Compound, Space group, Theory, Average linear CTE at 300 K [ppm/°C], Gruneisen gamma at 300 K, Isobaric heat capacity Cp at T = 300 K [J/(mol K)], Entropy S at T = 298.15 K [J/(mol K)]
ordered YAs0.5P0.5, P4/mmm, GGA-PBEsol, 9.452, 1.457, 47.10, 61.04